We ran PET-OMAD-S (machine-learned potential) on P1 Sb2 Y3 in I4/mmm and found that its formation enthalpy is -1.3 eV/atom. We ran r2SCAN meta-GGA on Ca2 In1 Pd1 in P4/mmm and found that its formation enthalpy is -0.6 eV/atom. We ran r2SCAN meta-GGA on Ag1 Cu2 in Cmcm and found that its formation enthalpy is 0.1 eV/atom. We ran r2SCAN+rVV10 on NaLa2Sb3SeI in C2/m and found that its formation enthalpy is -1.4 eV/atom. We ran r2SCAN meta-GGA on Ir1 Nd3 in Pnma and found that its formation enthalpy is -0.5 eV/atom. When Ag1 Cu1 Ga2 Se4 in P1 is calculated with r2SCAN meta-GGA, the formation enthalpy is -0.5 eV/atom. When Ba2 O6 Os1 Rb1 in P2_1/c is calculated with r2SCAN meta-GGA, the formation enthalpy is -2.1 eV/atom. When N5 Np1 Sr5 in C2 is calculated with r2SCAN meta-GGA, the formation enthalpy is -1.0 eV/atom. We ran BLYP on Na3 O8 P2 Y1 in C2/m (remark: doubtful: it includes the strain energy of another functional's geometry) and found that its formation enthalpy is -2.6 eV/atom. When Ag1 I1 Mg2 O6 in R3 (62% unlike-species pairs, R3 ordering) is calculated with HSE06 hybrid DFT (remark: doubtful: it includes the strain energy of another functional's geometry), the formation enthalpy is -1.2 eV/atom. When Au2As in Fm-3m is calculated with DFT (PBEsol), the formation enthalpy is 0.2 eV/atom. We ran r2SCAN+SOC on Ti3HfCN3 in P4/mmm (remark: doubtful: it includes the strain energy of another functional's geometry) and found that its formation enthalpy is -1.7 eV/atom.